Simulation summary

When Mo2Ni2Ge3Si in Pm is calculated with r2SCAN, the mean Mo-site bond distance (CN = 12) is 2.786 Å.